| Crystal | Space group | Method | Result |
|---|---|---|---|
| monoclinic HgCuI2 | P2/m | r2SCAN+rVV10 | principal EFG component V_zz at the Cu site 0.42 ×10²¹ V/m²; absolute value of the nuclear quadrupole coupling constant of copper 2.21 MHz; highest ν_NQR(Cu) 1.12 MHz |
| Ra2LuMoO6 | Immm | r2SCAN+U | principal EFG component V_zz at the Mo site 13.6 ×10²¹ V/m²; Mo-site field-gradient asymmetry parameter 0.47; absolute value of the nuclear quadrupole coupling constant of molybdenum 7.23 MHz; highest ν_NQR(Mo) 2.08 MHz |